CuCrO2 (C2/m) | DFT-PBEsol | cell volume V: 83.97 Å³ | number of formula units Z: 2
copper(I) iodide (#216) | r2SCAN+rVV10 | cell volume V: 1680 Å³ | number of formula units Z: 32
GaAl₄N₂P₃ (#8) | MACE-MPA-0 (machine-learned potential) | cell volume V (Z = 2): 333.0 Å³ | volume per atom: 16.65 Å³
tin tetrachloride (#13) | PBE+D3(BJ) (remark: doubtful) | cell volume V: 272.1 Å³ | number of atoms in the cell: 10 | volume per atom: 27.21 Å³
Cs2LiAlCl6 (Fm-3m) | DFT-r2SCAN | cell volume V: 1030 Å³ | number of atoms in the cell: 40
tungsten triselenide (#204) | DFT-PBEsol | cell volume V: 692.9 Å³ | number of atoms in the cell: 32
Re₂CoSn₃ (#65) | DFT-HSE06 | cell volume V: 228.6 Å³ | number of formula units Z: 2
Be₄ThN₄ (#125) | DFT-r2SCAN | cell volume V (18 atoms): 167.8 Å³